First-principles data

## intermetallic Sr3Pd3In (space group Cmcm)
DFT (r2SCAN) results
unit cell volume: 740.9 Å³
number of formula units Z: 4

## titanium oxide (TiO2) (space group P3121)
Buckingham (force field) results
unit cell volume: 192.7 Å³
number of formula units Z: 3

## aluminum nitride (AlN) (space group Fm-3m)
DFT (PBE) results
unit cell volume (8 atoms): 67.70 Å³

## rubidium gold iodide (RbAuI2) (space group P63/mmc)
optB86b-vdW results
unit cell volume: 465.5 Å³
number of formula units Z: 2

## Ga4CdSb4Te (space group Cm)
hybrid DFT (HSE06) results
unit cell volume (Z = 2): 600.8 Å³

## silver mercury tin bromide (Ag2HgSnBr6) (space group R3)
r2SCAN+rVV10 results
unit cell volume (hexagonal axes, Z = 3): 870.3 Å³

## TiCu2Al (space group Fm-3m)
DFT (r2SCAN) results
unit cell volume (Z = 4): 214.2 Å³

## zincblende Si0.5Ge0.5
AM05 results
unit cell volume: 172.9 Å³
number of atoms in the cell: 8

## fcc Tl
DFT (r2SCAN) results
unit cell volume: 119.2 Å³
number of atoms in the cell: 4

## Ga4As3Bi (space group P-43m)
MACE-MPA-0 (machine-learned potential) results
unit cell volume: 208.5 Å³
number of atoms in the cell: 8
volume per atom: 26.07 Å³

## tin lead silicide (Sn2Pb5Si) (space group P3m1)
DFT (LDA) results
unit cell volume (8 atoms): 287.2 Å³
volume per atom: 35.90 Å³

## indium copper bismuth antimonide (InCu2BiSb2) (space group R3m)
PET-OMat-S (machine-learned potential) results
unit cell volume (hexagonal axes, 18 atoms): 436.3 Å³
volume per atom: 24.24 Å³

## Al3PAs2 (space group P63mc)
DFT (PBEsol) results
unit cell volume (Z = 2): 265.4 Å³

## Pd3AuCu2Sn8 (space group Pm)
DFT (PBEsol) results
unit cell volume: 292.1 Å³
number of atoms in the cell: 14

## intermetallic TaNbMoCr (space group F-43m)
SevenNet-l3i5 (machine-learned potential) results
unit cell volume (16 atoms): 256.5 Å³

## gamma′-Ni3Al
DFT (PBEsol) results
unit cell volume: 43.61 Å³
number of atoms in the cell: 4